First-principles data

| formula | symmetry | method | result |
|---|---|---|---|
| V5Ir | Cmmm | r2SCAN+SOC | cell volume V (12 atoms) 158.8 Å³ |
| Ga4SnSb2Te | I-4 | r2SCAN+rVV10 | cell volume V (16 atoms) 463.2 Å³ |
| Mg2ZnSiO5 | Cmme | SevenNet-l3i5 (machine-learned potential) | cell volume V (Z = 4) 390.1 Å³ |
| rock-salt ZnO | Fm-3m | LDA | cell volume V 74.56 Å³; number of atoms in the cell 8; volume per atom 9.320 Å³ |